hexagonal MnScO₃ (P6₃cm)
functional: r²SCAN+U
specific heat c at room temperature: 0.646 J/(g K)

monoclinic indium niobate
functional: r²SCAN
specific heat c at room temperature: 0.421 J/(g K)

tetragonal digallium pentatelluride (I4/m)
functional: r²SCAN+rVV10
specific heat c at room temperature: 0.219 J/(g K)

chalcopyrite zinc germanium arsenide
functional: r²SCAN
specific heat c at room temperature: 0.325 J/(g K)

rhombohedral Zn₄Se₃S (R3m)
functional: r²SCAN
specific heat c at room temperature: 0.355 J/(g K)

tetragonal CdIn₂SnAs₄ (I4̄2m)
functional: r²SCAN+rVV10
specific heat c at room temperature: 0.251 J/(g K)

chalcopyrite silver aluminium sulfide (I4̄2d)
functional: r²SCAN
specific heat c at room temperature: 0.443 J/(g K)

orthorhombic yttrium borate (Cmcm)
functional: r²SCAN
specific heat c at room temperature: 0.537 J/(g K)